Calculated properties

Mg3(BO3)2 (#58) by r2SCAN+rVV10 => volume of the conventional unit cell (22 atoms) 202.4 Å³
C16H14N2OS2 (C2) by r2SCAN+rVV10 => volume of the conventional unit cell 1539 Å³, number of formula units Z 4, volume per atom 10.99 Å³
half-Heusler ZrPtSn by PBE => volume of the unit cell 263.5 Å³, number of atoms in the cell 12
La3BiMgO4 (I4mm) by r²SCAN => cell volume V 336.1 Å³, number of formula units Z 2, volume per atom 18.67 Å³
orthorhombic BaI2 (#62) by PBEsol => volume of the conventional unit cell (12 atoms) 472.1 Å³
YHf2B6 (P6/mmm) by r²SCAN => volume of the unit cell (9 atoms) 95.10 Å³
Hf2CuSi3 (Pnma) by r²SCAN => conventional cell volume 373.9 Å³, number of atoms in the cell 24
Zn2Ga3Al3 (#12) by PBEsol => volume of the conventional unit cell 257.3 Å³, number of formula units Z 2
Li3SbO4 (#13) by r²SCAN => volume of the unit cell 150.6 Å³, number of formula units Z 2
TaTiRu6 (#123) by PBEsol => unit cell volume (Z = 1) 112.4 Å³, volume per atom 14.05 Å³
CuAsTe2 (#12) by r2SCAN+rVV10 => conventional cell volume (16 atoms) 432.6 Å³
AgCuNiSn (#216) by PBEsol => unit cell volume (16 atoms) 236.9 Å³, volume per atom 14.81 Å³
Mg3Zn2Cd3Se8 (#6) by LDA => volume of the conventional unit cell (16 atoms) 398.0 Å³
C6H14N4O4Te2 (#2) by rVV10 => unit cell volume 349.4 Å³, number of atoms in the cell 30
Zr2NbH6 (#71) by r²SCAN => unit cell volume (Z = 2) 157.0 Å³
D022-ordered CrNi3 by r²SCAN => unit-cell volume (Z = 2) 87.36 Å³